{"compound": "CaSn₂Se₄", "space_group": "Cmcm, no. 63", "method": "r2SCAN+rVV10", "spectral reflectance R(λ) at 450 nm [%]": 41, "spectral reflectance R(λ) at 550 nm [%]": 32, "spectral reflectance R(λ) at 633 nm [%]": 31, "spectral reflectance R(λ) at 650 nm [%]": 31}
{"compound": "Hf4IrCu3", "space_group": "Pmmm", "method": "r²SCAN", "density of states at the Fermi level [per eV per atom]": 0.88}
{"compound": "AgCdInSe₃", "space_group": "Cm, no. 8", "system": "magnesium dopant on an indium site (Mg_{In}), in the growth that favours it most", "method": "r2SCAN+rVV10 with HSE06 band edges", "remark": "further charges may be stable", "formation energy ΔE_f with the Fermi level at the center of the bandgap [eV]": 0.45}
{"compound": "Sr₂H₂O₂ClBr", "space_group": "P3m1, no. 156", "method": "MACE-MPA-0 (machine-learned potential)", "volume per atom [Å³/atom]": 20.1}
{"compound": "tetragonal BaTiO₃(110)/ScAlN₂(010) [wurtzite (10-10)] stack, coincidence cell 2", "method": "r2SCAN+rVV10", "work of separation W_sep [J/m2]": 1.51, "shortest nearest-neighbor distance across the interface [Å]": 2.23, "interface dipole [eV]": 0.0138}
{"compound": "RbCdVBr₆", "space_group": "C2, no. 5", "method": "r2SCAN+U+rVV10", "Rb-site V_zz [×10²¹ V/m²]": -2.20, "(V_xx − V_yy)/V_zz at the Rb site": 0.07, "unsigned quadrupole coupling constant (QCC) of Rb [MHz]": 7.11, "highest nuclear quadrupole resonance frequency of rubidium [MHz]": 3.56, "Cd-site V_zz [×10²¹ V/m²]": 1.41, "(V_xx − V_yy)/V_zz at the Cd site": 0.77}
{"compound": "V3BO6", "space_group": "Pnma", "method": "r²SCAN", "remark": "the magnetic order is undecided", "largest site-resolved magnetic moment [μ_B]": 1.55, "net magnetization [T]": 0.74, "FM stabilisation energy against the most favourable competing order [meV per magnetic atom]": 3}
{"compound": "Y₃Ir₂PtIn₃", "space_group": "P6̄2m, no. 189", "method": "r²SCAN", "second-order elastic constant C11 [GPa]": 159, "second-order elastic constant C12 [GPa]": 102, "second-order elastic constant C13 [GPa]": 98.4, "second-order elastic constant C33 [GPa]": 140, "second-order elastic constant C44 [GPa]": 53.8}
{"compound": "Gd4GeO8", "space_group": "Pnma", "system": "(110) surface, ending in Gd over O, O, O, 2 O, Gd, GdO, Ge, GdO, O, O, GdO, Ge, GdO, Gd, 2 O, O, O, O, Gd, Gd, O, O, O, 2 O and Gd", "method": "r²SCAN", "surface energy per unit area [J/m2]": 1.36}
{"compound": "Ba₆TiO₈", "space_group": "Fm3̄m, no. 225", "method": "rigid-ion Morse (force field)", "G_H [GPa]": 34.38, "modulus of elasticity (Hill average) [GPa]": 86.58, "C11 [GPa]": 121.7, "C12 [GPa]": 28.98, "C44 [GPa]": 28.12, "Γ-point frequency of the computational cell's topmost phonon branch [1/cm]": 573.4}
{"compound": "TlRhF₄", "space_group": "C2/c, no. 15", "method": "r²SCAN", "elastic shear modulus [GPa]": 19.8, "Young's modulus [GPa]": 52.4, "Poisson's coefficient ν": 0.32, "mass per unit volume [g/cm^3]": 7.15, "incompressibility K [GPa]": 48.6, "universal anisotropy index (5G_V/G_R + K_V/K_R − 6)": 4.6}
{"compound": "Mg₃Au₃Al₂", "space_group": "P6₃/mcm, no. 193", "method": "r²SCAN", "Fermi-level density of states g(E_F) in the presence of SOC [per eV per atom]": 0.29}